r2SCAN+rVV10 gives YRbFr2Br6 in Fm-3m an electron effective mass m* of 0.38 m_e.

DFT-HSE06 predicts that ZrB12H12 in C2/c has a calculated E_gap of 1.3 eV.

DFT-PBEsol predicts that BiScBa2N6 in P4/mmm has a density of states within about 0.2 eV of the Fermi energy of 1.033 states/eV per atom.

DFT-r2SCAN gives chalcopyrite AlAgS2 a phonon free energy at 50 K of 42 meV per atom, a phonon free energy at 100 K of 37 meV per atom, a phonon free energy at 200 K of 19 meV per atom, a phonon free energy at 298 K of -9 meV per atom, a phonon free energy at 600 K of -134 meV per atom and a phonon free energy at 1000 K of -359 meV per atom.

DFT-r2SCAN predicts that Cd4Na3KF12 in Im-3 has an enthalpy of formation of -2.7 eV/atom.

DFT-r2SCAN predicts that ScCa2SbO6 in C2/m has a C11 of 288 GPa, a C12 of 82.7 GPa, a C13 of 121 GPa, a C22 of 290 GPa, a C23 of 104 GPa and a C33 of 296 GPa.

r2SCAN+rVV10 shifted to the HSE06 gap gives C15H13FN2O in C2 a photon energy at which the direct absorption coefficient reaches 1 μm⁻¹ of 4.14 eV, a calculated energy difference ΔE (absorption onset minus band gap) of 0.22 eV, a photon energy at which the direct absorption coefficient reaches 10 μm⁻¹ of 4.29 eV, a linear absorption coefficient (direct transitions, 589 nm) of 0.00 per μm and an ideal solar cell efficiency η (thickness L = 0.5 μm, direct absorption) of 0.0 %.

DFT-r2SCAN gives Be9Nb2Hf in R-3m a density of states at the Fermi level of 0.32 per eV per atom.

r2SCAN + SOC predicts that AgPd8Ni2 in C2/m has an orbital magnetic moment of nickel with spins along the b axis of 0.070 μB.

r2SCAN+rVV10 predicts that UFr2Te4 in I4/mmm has a calculated band gap with SOC of 0.00 eV.

DFT-r2SCAN gives Ni4Ca2GeP3 in P-4m2 an electric field gradient V_zz at Ca of 0.96 ×10²¹ V/m², a (V_xx − V_yy)/V_zz at the Ca site of 0.80, an unsigned quadrupole coupling constant (QCC) of Ca of 0.950 MHz, a Ca NQR frequency ν_NQR (highest line) of 0.190 MHz, an electric field gradient V_zz at Ge of -14.3 ×10²¹ V/m² and a (V_xx − V_yy)/V_zz at the Ge site of 0.00.

SevenNet-l3i5 (machine-learned potential) gives K5InO2S in P4/mmm a lowest Γ-point phonon frequency excluding acoustic modes (imaginary reported as negative) of -131.0 cm-1.

DFT-r2SCAN gives Ni and Ti on each other's sites in Ti3NiS6 in P-31c (charge: 0) a formation energy of a close antisite pair of 0.96 eV.

DFT-HSE06 gives TiNb15 in Pm-3m (+2.4% biaxial strain in the (110) plane) a V/N of 18 Å^3/atom.

rSCAN gives HfScZn2 in Fm-3m a V/N of 18 Å^3/atom.

DFT-HSE06 gives the point defect Pt_Ga in Ga2Se2Te in I41md (1 in 16) a substitution energy E_sub of 2.2 eV.